First-principles data

| crystal | symmetry | functional | colour parameter L* | CIELAB a* | CIELAB b* (+ yellow, − blue) | C* (CIELAB color) |
|---|---|---|---|---|---|---|
| Ta5Nb4Pd2 | C2/m | r2SCAN meta-GGA | 83 | 0.00 | 4 | 4 |
| ordered ZrGa0.5Al1.5 | R-3m, rhombohedral | r2SCAN meta-GGA | 79 | 3 | 1 | 4 |
| TiNb12Al3 | Pmmm, orthorhombic | r2SCAN meta-GGA | 82 | 0.00 | 3 | 3 |
| V6PdAs | Pm-3, cubic | r2SCAN meta-GGA | 84 | 2 | 3 | 4 |
| Ti5TaC5 | C2/m, monoclinic | r2SCAN meta-GGA | 73 | 3 | 3 | 4 |
| CrSi | P4/nmm, tetragonal | r2SCAN meta-GGA | 74 | 3 | 6 | 7 |
| Sr5LaZn6 | Cmmm, orthorhombic | r2SCAN meta-GGA | 83 | -4 | 7 | 8 |
| Hf2AgIn | P4/mmm, tetragonal | r2SCAN meta-GGA | 74 | 5 | 4 | 6 |
| Ca2Cu3Si | P63/mmc, hexagonal | r2SCAN meta-GGA | 76 | -1 | -6 | 6 |
| CoSn2 | I4/mcm, tetragonal | r2SCAN meta-GGA | 77 | 2 | -1 | 3 |
| Ca3Pt2Ge3 | Cmcm | r2SCAN meta-GGA | 72 | -1 | -1 | 2 |
| Y3Mg3PdCuAu | P-6, hexagonal | r2SCAN meta-GGA | 84 | -4 | 9 | 10 |